AgCu(BF<sub>4</sub>)<sub>2</sub> (#164), electrons as charge carriers | r2SCAN + SOC (remark: The undoped crystal's own electrons and holes change the coefficient by 10 μV/K or more up to 10¹⁸ per cm³ at 900 K, and the second set's often at heavier doping and lower temperature too. Those values hang on the gap, and on giving electrons and holes the same relaxation time. r2SCAN usually makes a gap too narrow. HSE06 gives these bands a gap of 3.28 eV) | peak τ-scaled power factor σS²/τ at room temperature 3.4 ×10¹⁰ W/(m K² s) | peak τ-scaled power factor σS²/τ at 600 K 9.5 ×10¹⁰ W/(m K² s) | peak τ-scaled power factor σS²/τ at 900 K 17 ×10¹⁰ W/(m K² s)
SnGe2Si (I-42d), electrons | HSE06 + SOC | (S²σ/τ)_max at room temperature subject to abs(S) ≥ 100 μV/K 21 ×10¹⁰ W/(m K² s)
NdZnAsO (#129), electrons as charge carriers | HSE06 | (S²σ/τ)_max at room temperature subject to abs(S) ≥ 100 μV/K 6.6 ×10¹⁰ W/(m K² s) | (S²σ/τ)_max at T = 600 K subject to abs(S) ≥ 100 μV/K 34 ×10¹⁰ W/(m K² s) | (S²σ/τ)_max at T = 900 K subject to abs(S) ≥ 100 μV/K 72 ×10¹⁰ W/(m K² s)
rock-salt BaSe (Fm-3m), holes | HSE06 + SOC | (S²σ/τ)_max at room temperature subject to abs(S) ≥ 100 μV/K 9.3 ×10¹⁰ W/(m K² s)
K2Li(NH2)3 (P42/m), electrons | HSE06 + SOC | peak τ-scaled power factor σS²/τ at room temperature 3.0 ×10¹⁰ W/(m K² s) | peak τ-scaled power factor σS²/τ at 600 K 8.4 ×10¹⁰ W/(m K² s) | peak τ-scaled power factor σS²/τ at 900 K 15 ×10¹⁰ W/(m K² s)
AgZn2GaSe4 (I-42m), holes | HSE06 + SOC | peak τ-scaled power factor σS²/τ at room temperature 8.0 ×10¹⁰ W/(m K² s) | peak τ-scaled power factor σS²/τ at 600 K 28 ×10¹⁰ W/(m K² s) | peak τ-scaled power factor σS²/τ at 900 K 48 ×10¹⁰ W/(m K² s)
Sr<sub>2</sub>MgSb<sub>2</sub> (#36), electrons as charge carriers | HSE06 + SOC | peak τ-scaled power factor σS²/τ at room temperature 3.5 ×10¹⁰ W/(m K² s) | peak τ-scaled power factor σS²/τ at 600 K 12 ×10¹⁰ W/(m K² s) | peak τ-scaled power factor σS²/τ at 900 K 22 ×10¹⁰ W/(m K² s)
CdZn4Te4S (Imm2), holes | HSE06 + SOC | peak τ-scaled power factor σS²/τ at room temperature 4.3 ×10¹⁰ W/(m K² s) | peak τ-scaled power factor σS²/τ at 600 K 12 ×10¹⁰ W/(m K² s) | peak τ-scaled power factor σS²/τ at 900 K 21 ×10¹⁰ W/(m K² s)